V4ZnAlN2 (P-6m2) by HSE06 hybrid DFT → electronic density of states near the Fermi level (within about 0.2 eV) 0.439 states/eV per atom
Ta2CuAs4 (P-4m2) by HSE06 hybrid DFT → electronic density of states near the Fermi level (within about 0.2 eV) 0.293 states/eV per atom
ScMn2B6 (Immm) by r2SCAN meta-GGA → electronic density of states near the Fermi level (within about 0.2 eV) 0.334 states/eV per atom, spin polarization around the Fermi energy -21.13 %, maximum atom-resolved spin moment 1.546 μ_B
MoRuIrO6 (P3m1) by revTPSS → electronic density of states near the Fermi level (within about 0.2 eV) 0.263 states/eV per atom, spin polarization around the Fermi energy -2.56 %, maximum atom-resolved spin moment 1.646 μ_B